Compound, Space group, System, measured, Method, Remark, Result
tetragonal IrRhCo2, "I-4m2, tetragonal", "(100) surface, 3.6 Å thick film", -, vdW-DF-cx, doubtful: it includes the strain energy of another functional's geometry, surface energy 3.2 J/m²
hexagonal V2MoSe6, "P6_3/mmc, hexagonal", -, -, r²SCAN+rVV10, the magnetic order is undecided, net magnetic moment 0.2 μB per atom
orthorhombic La3BiO7, "Cmcm, orthorhombic", -, -, HSE06, -, volume 16 Å³ per atom
vacancy-ordered double perovskite Cs2SnCl6, "Fm-3m, cubic", -, -, r²SCAN + spin-orbit coupling, -, valence split off energy 0.068 eV; valence spin splitting 0.00 meV; valence spin splitting coefficient α 0.00 eV Å; conduction spin splitting 0.00 meV; conduction spin splitting coefficient α 0.00 eV Å
tetragonal FrLiPo, "P4/nmm, tetragonal", 300 K, -, r²SCAN+rVV10, -, lattice thermal conductivity within one 100 nm grain (a) 0.81 W/(m K); lattice thermal conductivity within one 100 nm grain (b) 0.81 W/(m K); lattice thermal conductivity within one 100 nm grain (c) 0.36 W/(m K)
Sr2Ca6IrPt, Fm-3m, -, -, r²SCAN, -, bulk modulus 30 GPa
monoclinic SbO2F, "P2_1/c, monoclinic", (100) surface, -, r²SCAN, -, surface energy 0.0 J/m²
tetragonal La4CmN5, "I4, tetragonal", -, -, r²SCAN, -, volume 18 Å³ per atom
SiP, C2/m, -, SiP (Cmc21): density 2.4 g/cm³ (powder), r²SCAN+rVV10, -, energy above hull 0.0 meV/atom; cohesive energy 4.35 eV/atom; density 2.37 g/cm³
rhombohedral YScIn2O6, "R3, rhombohedral", holes, -, r²SCAN + spin-orbit coupling, -, highest power factor over relaxation time (300 K) 30 ×10¹⁰ W/(m K² s); highest power factor over relaxation time (600 K) 34 ×10¹⁰ W/(m K² s); highest power factor over relaxation time (900 K) 34 ×10¹⁰ W/(m K² s)
Hg2GeSiAs4, I-4, -, -, r²SCAN + spin-orbit coupling, "The undoped crystal's own electrons and holes change the coefficient by 10 μV/K or more up to 10¹⁹ per cm³ at 300 K, up to 10¹⁹ at 600 K and up to 10²⁰ at 900 K, and the second set's often at heavier doping and lower temperature too. Those values, of which some even have their sign reversed, hang on the gap, and on giving electrons and holes the same relaxation time. r2SCAN usually makes a gap too narrow", "undoped Seebeck coefficient (a, 300 K) -33 μV/K; undoped Seebeck coefficient (a, 600 K) -36 μV/K; undoped Seebeck coefficient (a, 900 K) -48 μV/K; undoped Seebeck coefficient (c, 300 K) -69 μV/K; undoped Seebeck coefficient (c, 600 K) -48 μV/K; undoped Seebeck coefficient (c, 900 K) -44 μV/K"
low-temperature phase MnBi, -, "(0001) surface, half a layer of Mn termination above Bi", -, r²SCAN, -, work function 3.8 eV
tetragonal Na4OBr2, "I4/mmm, tetragonal", -, -, r²SCAN, -, elastic constant (C11) 58.8 GPa; elastic constant (C12) 12.1 GPa; elastic constant (C13) 14.8 GPa; elastic constant (C33) 55.1 GPa; elastic constant (C44) 13.2 GPa; elastic constant (C66) 17.2 GPa
orthorhombic Cu2Pt4SiB2S10, "P222_1, orthorhombic", (101) surface, -, r²SCAN, may be polar, surface energy 0.8 J/m²
orthorhombic CuRhSnS4, "Imma, orthorhombic", 600 K, -, r²SCAN, -, lattice thermal conductivity 3.4 W/(m K); isotopically pure lattice thermal conductivity 3.4 W/(m K); lattice thermal conductivity in 100 nm grains 2.2 W/(m K); lattice thermal diffusivity 1.6 mm²/s; isochoric heat capacity 2.15 MJ/(m³ K); heat capacity weighted anharmonic linewidth percent of frequency 3.1
tetragonal ZnGaAlS4, "I-4, tetragonal", -, -, HSE06, -, calculated band gap 4.1 eV
hexagonal HfZr5, "P-62m, hexagonal", -, -, r²SCAN, -, unscreened plasma energy of free electrons 3.71 eV; least unscreened plasma energy over polarisations 3.59 eV; plasmonic quality −ε1/ε2 at 633 nm 0.05; sunlight absorbed by an opaque piece 38 %; daylight through a 10 nm film 15 %
rhombohedral Sr3Ni2Al7, "R-3m, rhombohedral", -, -, r²SCAN, -, elastic constant (C11) 115 GPa; elastic constant (C12) 29.3 GPa; elastic constant (C13) 42.2 GPa; elastic constant (C33) 123 GPa; elastic constant (C44) 46.5 GPa; elastic constant (C14) -2.3 GPa
K2EuF6, Immm, -, -, r²SCAN, -, mean Bader basin volume (K) 18.6 Å³; mean Bader basin volume (Eu) 13.4 Å³; mean Bader basin volume (F) 15.5 Å³
orthorhombic Cu3TaTe2S2, "Cmm2, orthorhombic", 600 K, -, r²SCAN, -, lattice thermal conductivity within one 100 nm grain (a) 1.7 W/(m K); lattice thermal conductivity within one 100 nm grain (b) 1.6 W/(m K); lattice thermal conductivity within one 100 nm grain (c) 1.3 W/(m K)
HgC4N2H4Br2, C2/m, -, -, r²SCAN+rVV10, -, field gradient Vzz (H) 2.66 ×10²¹ V/m²; field gradient's asymmetry (H) 0.07; quadrupole coupling size (H) 0.184 MHz; highest NQR line (H) 0.141 MHz; field gradient Vzz (Br) -19.3 ×10²¹ V/m²; field gradient's asymmetry (Br) 0.24
tetragonal TiNbSb, "P4/nmm, tetragonal", -, -, GGA-PBEsol, -, density of states within about 0.2 eV of the Fermi level 0.597 states/eV per atom; shear modulus (Hill average) 82.18 GPa; Young's modulus (Hill average) 208.1 GPa; energy relative to the I4mm structure 14.33 meV/atom; Poisson's ratio (Hill average) 0.266; longitudinal speed of sound in a polycrystal 5.678 km/s
SrCuO3, Pm-3m, -, -, r²SCAN, -, formation energy -1.5 eV per atom
tetragonal AcNb4O6, "P4/mmm, tetragonal", -, -, r²SCAN, -, formation energy -2.7 eV per atom